Simulation summary

When Ga₄SiO₈ (C2/m) (+3% (001) biaxial strain) is calculated with PET-OMAD-S (machine-learned potential), the cell volume per atom is 11.0 Å^3/atom.
When valence-band holes in ordered PbZr₀.₆Ti₀.₄O₃ (Cmm2) is calculated with r2SCAN + spin-orbit coupling, the 900 K Seebeck coefficient when doped to 1e+18 carriers per cubic centimeter is 641 μV K⁻¹, the 900 K Seebeck coefficient when doped to 1e+19 carriers per cubic centimeter is 444 μV K⁻¹, the 900 K Seebeck coefficient when doped to 1e+20 carriers per cubic centimeter is 251 μV K⁻¹ and the 900 K Seebeck coefficient when doped to 1e+21 carriers per cubic centimeter is 98 μV K⁻¹.
We ran DFT-r2SCAN on Ni₃Cr₃V (P2₁/m) and found that its largest local moment is 2.55 μ_B, its magnetisation μ_0M is 0.00 T and its modulus of the electron spin polarization P(E_F) is 0.00 %.
When Au₇Ba₂Ge (P4̄m2) is calculated with DFT-r2SCAN, the Im ε_inter at ħω = 0.5 eV is 32, the Im ε_inter at ħω = 0.75 eV is 33, the Im ε_inter at ħω = 1 eV is 30, the Im ε_inter at ħω = 1.25 eV is 30, the Im ε_inter at ħω = 1.5 eV is 23 and the Im ε_inter at ħω = 2 eV is 21.
We ran DFT-PBEsol on CaPdAgGa (R3m) (on the lattice of CaPdCuGa) and found that its phonon-limited basal-plane resistivity at 300 K is 20.04 uOhm cm, its c-axis resistivity due to electron-phonon scattering at 300 K is 81.74 uOhm cm, its λ is 1.023 and its electronic mean free path ℓ at 300 K is 3.806 nm.
When Sn₃Zr₅Sb (P6₃/mcm) is calculated with DFT-r2SCAN, the Im ε_inter at ħω = 3 eV is 16 and the Im ε_inter at ħω = 5 eV is 11.
When Zn₂Tl₃F₇ (I4/mmm) is calculated with DFT-r2SCAN, the electron effective mass is 0.75 m_0.
We ran HSE06 + spin-orbit coupling on ZnCa₂SbN (P4/mmm) and found that its intrinsic S_aa(300 K) is 0 μV K⁻¹, its intrinsic S_aa(600 K) is -4 μV K⁻¹, its intrinsic S_aa(900 K) is -17 μV K⁻¹, its undoped c-axis Seebeck coefficient at 300 K is 25 μV K⁻¹, its undoped c-axis Seebeck coefficient at 600 K is 43 μV K⁻¹ and its undoped c-axis Seebeck coefficient at 900 K is 49 μV K⁻¹.
When V₂TiB₆ (Cmmm) is calculated with DFT-PBEsol, the bulk modulus B_0 is 288 GPa.
When Y3AgGeS7 (P63) is calculated with DFT-HSE06, the calculated direct band gap is 2.94 eV and the calculated band-gap energy (incl. SOC) is 2.94 eV.
We ran DFT-r2SCAN on Bi₃Ga₃Y₁₀ (P6̄2m) and found that its average atomic basin volume of yttrium from Bader analysis is 20.4 Å^3, its average atomic basin volume of gallium from Bader analysis is 37.7 Å^3 and its average atomic basin volume of bismuth from Bader analysis is 41.7 Å^3.
We ran DFT-r2SCAN on Y₂SbO₂ (I4/mmm) and found that its reflectance at 450 nm is 14 %, its reflectance at 550 nm is 37 %, its reflectance at 633 nm is 64 % and its reflectance at 650 nm is 65 %.
When a random alloy of Gd0.25Y0.75TaO4 (C2/c) is calculated with DFT-r2SCAN, the E_f is -3.54 eV per atom.
We ran DFT-r2SCAN on GaMg₂La (Cmcm) and found that its La 5d partial density of states at the Fermi level per eV per La atom is 0.65, its La 4f partial density of states at the Fermi level per eV per La atom is 0.047, its Ga 4s partial density of states at the Fermi level per eV per Ga atom is 0.010 and its Ga 4p partial density of states at the Fermi level per eV per Ga atom is 0.14.
When Eu3Pd2 (R-3) is calculated with DFT-r2SCAN, the electronic density of states at the Fermi level N(E_F) is 0.76 per eV per atom.
When VTaMg₂O₆ (P2₁/m) is calculated with r2SCAN+U shifted to the HSE06 gap, the b-axis refractive index at 589 nm is 2.09, the refractive index at 589 nm for light polarized at 24° to a is 2.10 and the refractive index at 25° from [001] at a wavelength of 589 nm is 2.17.